First-principles data

r²SCAN gives Mg5MnAg6 (space group Immm, No. 71) an energy above hull of 22 meV/atom, a cohesive energy of 2.58 eV/atom, a states at Fermi level of 0.30 per eV per atom, an unenhanced Sommerfeld coefficient of 8.5 mJ/(mol K²) and a density of 6.41 g/cm³. r²SCAN gives Fe4Ga (space group I4/m, No. 87) an energy above hull of 69 meV/atom, a cohesive energy of 4.34 eV/atom, a states at Fermi level of 0.62 per eV per atom, an unenhanced Sommerfeld coefficient of 7.30 mJ/(mol K²) and a density of 7.98 g/cm³. r²SCAN gives Sc3Pd (space group Cmcm, No. 63) an energy above hull of 41 meV/atom, a cohesive energy of 4.50 eV/atom, a states at Fermi level of 0.85 per eV per atom, an unenhanced Sommerfeld coefficient of 8.00 mJ/(mol K²) and a density of 4.57 g/cm³. r²SCAN predicts that Ti3Ir4Zn (space group Pmma) has an energy above hull of 57 meV/atom, a cohesive energy of 6.32 eV/atom, a states at Fermi level of 0.76 per eV per atom, an unenhanced Sommerfeld coefficient of 14.40 mJ/(mol K²), a density of 13.95 g/cm³ and a formation energy with spin-orbit coupling of -0.809 eV/atom. r²SCAN gives Ag7AuF12 (space group Immm, No. 71) an energy above hull of 60 meV/atom, a cohesive energy of 2.90 eV/atom, a states at Fermi level of 0.20 per eV per atom, an unenhanced Sommerfeld coefficient of 9.4 mJ/(mol K²), a density of 6.35 g/cm³ and a formation energy with spin-orbit coupling of -1.199 eV/atom. r²SCAN gives HfMnSi2 (space group Immm, No. 71) an energy above hull of 0.0 meV/atom, a cohesive energy of 5.35 eV/atom, a states at Fermi level of 0.35 per eV per atom, an unenhanced Sommerfeld coefficient of 3.32 mJ/(mol K²), a density of 8.38 g/cm³ and a formation energy with spin-orbit coupling of -0.615 eV/atom. r²SCAN predicts that TaNb14Ru (space group P4/mmm, No. 123) has an energy above hull of 7 meV/atom, a cohesive energy of 6.59 eV/atom, a states at Fermi level of 1.18 per eV per atom, an unenhanced Sommerfeld coefficient of 44.6 mJ/(mol K²), a density of 9.30 g/cm³ and a formation energy with spin-orbit coupling of -0.072 eV/atom. r²SCAN predicts that MgTi4Ir5 (space group P4/mmm, No. 123) has an energy above hull of 31 meV/atom, a cohesive energy of 6.49 eV/atom, a states at Fermi level of 0.58 per eV per atom, an unenhanced Sommerfeld coefficient of 13.7 mJ/(mol K²), a density of 13.1 g/cm³ and a formation energy with spin-orbit coupling of -0.876 eV/atom. r²SCAN predicts that ZrMoN (space group P4/nmm, No. 129) has an energy above hull of 27 meV/atom, a cohesive energy of 6.65 eV/atom, a states at Fermi level of 0.39 per eV per atom, an unenhanced Sommerfeld coefficient of 2.73 mJ/(mol K²) and a density of 8.27 g/cm³. r²SCAN predicts that Rh2HfAl (space group Fm-3m) has an energy above hull of 20 meV/atom, a cohesive energy of 6.28 eV/atom, a states at Fermi level of 0.71 per eV per atom, an unenhanced Sommerfeld coefficient of 6.72 mJ/(mol K²), a density of 11.12 g/cm³ and a formation energy with spin-orbit coupling of -1.078 eV/atom. r²SCAN gives La2SiBC (space group P2_1/m, No. 11) an energy above hull of 67 meV/atom, a cohesive energy of 5.83 eV/atom, a states at Fermi level of 0.55 per eV per atom, an unenhanced Sommerfeld coefficient of 6.45 mJ/(mol K²) and a density of 5.49 g/cm³. r²SCAN gives CaLaNi8B2 (space group P6/mmm, No. 191) an energy above hull of 0.0 meV/atom, a cohesive energy of 5.01 eV/atom, a states at Fermi level of 0.30 per eV per atom, an unenhanced Sommerfeld coefficient of 8.4 mJ/(mol K²) and a density of 7.45 g/cm³.